When monoclinic AuGeAs [C2, #5] is calculated with G₀W₀@r2SCAN (with r2SCAN's spin-orbit coupling added), the calculated minimum direct band gap (G0W0+SOC) is 0.77 eV and the calculated energy difference between the lowest direct and fundamental quasiparticle gaps (G₀W₀ including spin–orbit coupling) is 0.28 eV.